First-principles data

Compound; Symmetry; Theory; Remark; Result
rhombohedral IPPbSr; R3m; rev-vdW-DF2; -; "unit-cell volume (hexagonal axes) 397.1 Å³; number of formula units Z 3"
trigonal strontium silver selenide (SrAg2Se2); P-3m1; optB88-vdW; -; unit cell volume (Z = 1) 125.0 Å³
hexagonal hafnium zirconium vanadium nitride (Hf2Zr3VN6); P-62m; SCAN; -; unit cell volume (12 atoms) 136.3 Å³
monoclinic lanthanum palladium platinum silicide (La2Pd5PtSi); Cm; r2SCAN meta-GGA; -; "conventional cell volume (Z = 2) 336.9 Å³; volume per atom 18.72 Å³"
chalcopyrite zinc germanium diarsenide; -; r2SCAN+rVV10; -; "unit cell volume (Z = 4) 356.3 Å³; volume per atom 22.27 Å³"
trigonal ClMn2P; P3m1; PET-OMat-S (machine-learned potential); "not the ground state; doubtful: it relaxed to a cell whose proportions differ from the given one's by over 8%"; "cell volume V 83.54 Å³; number of atoms in the cell 4"
trigonal O8SiSn2Ti; P3m1; PET-MAD-S 1.6+D3(BJ) (machine-learned potential); -; "volume of the conventional unit cell 289.1 Å³; number of atoms in the cell 12"
tetragonal barium hafnium zirconium nitride (Ba2HfZrN4); I-4; r2SCAN meta-GGA; -; "conventional cell volume 308.6 Å³; number of atoms in the cell 16"
fcc cobalt metal; -; GGA-PBEsol; -; conventional cell volume (4 atoms) 41.60 Å³
cubic Laves phase NdPt2; -; PBE+D3; -; unit-cell volume (Z = 8) 460.1 Å³
hexagonal intermetallic CoNi5; P-62m; r2SCAN meta-GGA; -; "volume of the unit cell (Z = 1) 63.24 Å³; volume per atom 10.54 Å³"
Pd (palladium); -; GGA-PBEsol; -; "unit cell volume (4 atoms) 58.15 Å³; volume per atom 14.54 Å³"